[r²SCAN with HSE06 band edges] Ba₄B₂ON₄ (Cmce), point defect C_N: full width at half maximum of the emission band at 300 K for electron capture at charge 0 = 0.55 eV
[r²SCAN with HSE06 band edges] cubic BaF2 (Fm-3m), interstitial Ba (remark: further charges may be stable): spectral width of the emission at T = 300 K (h⁺ capture, initial q = +1) = 0.46 eV
[r²SCAN with HSE06 band edges] Zn₈Se₇S (F4̄3m), point defect Sᵢ: full width at half maximum of the emission band at 300 K for electron capture at charge +1 = 0.30 eV
[r²SCAN with HSE06 band edges] Mg₃WO₆ (R3̄), point defect C_O, site (0.02, 0.19, 0.89), multiplicity 18, Wyckoff letter f (remark: further charges may be stable): spectral width of the emission at T = 300 K (h⁺ capture, initial q = +1) = 0.82 eV
[r²SCAN with HSE06 band edges] Li₄GeO₄ (Cmcm), point defect Sb_Ge: spectral width of the emission at T = 300 K (h⁺ capture, initial q = 0) = 0.81 eV
[r²SCAN+rVV10 with HSE06 band edges] K3Na2SnP3 (Cmce), Sn vacancy (remark: further charges may be stable): full width at half maximum of the emission band at 300 K for electron capture at charge +1 = 0.40 eV
[r²SCAN+rVV10 with HSE06 band edges] Ag₂HgSnTe₃S (Cm), point defect Sb_Sn: spectral width of the emission at T = 300 K (h⁺ capture, initial q = 0) = 0.19 eV
[r²SCAN with HSE06 band edges] Au3SbS3 (R3c), S vacancy (remark: further charges may be stable): full width at half maximum of the emission band at 300 K for electron capture at charge +2 = 0.28 eV
[r²SCAN with HSE06 band edges] tetragonal LaVO4 (I41/amd), Cr on V's site: spectral width of the emission at T = 300 K (h⁺ capture, initial q = 0) = 0.73 eV
[r²SCAN with HSE06 band edges] Dy₃AgGeS₇ (P6₃), point defect Sb_Ge: spectral width of the emission at T = 300 K (h⁺ capture, initial q = 0) = 0.40 eV
[r²SCAN with HSE06 band edges] gamma-BiB₃O₆, point defect Oᵢ (remark: further charges may be stable): spectral width of the emission at T = 300 K (h⁺ capture, initial q = -2) = 0.70 eV
[r²SCAN+rVV10 with HSE06 band edges] Mg2CdSeS2 (Cmc21), Ni on Mg's site: full width at half maximum of the emission band at 300 K for electron capture at charge +1 = 0.36 eV
[r²SCAN+rVV10 with HSE06 band edges] Cs₃AsS₄ (Pnma), point defect Cl_S, 4c site (0.21, 0.25, 0.75): full width at half maximum of the emission band at 300 K for electron capture at charge +1 = 0.61 eV
[r²SCAN with HSE06 band edges] karrooite (MgTi₂O₅) (Cmcm), point defect Ni_Mg: full width at half maximum of the emission band at 300 K for electron capture at charge +1 = 0.58 eV
[r²SCAN with HSE06 band edges] NaBa₄Sb₃O₁₂ (Im3̄m), point defect N_O, crystallographic site 12d, x/a = 0.25, y/b = 0, z/c = 0.5: spectral width of the emission at T = 300 K (h⁺ capture, initial q = -1) = 0.59 eV
[r²SCAN with HSE06 band edges] NaRhZrO₄ (Imma), point defect Rh_Na (remark: further charges may be stable): spectral width of the emission at T = 300 K (h⁺ capture, initial q = 0) = 0.50 eV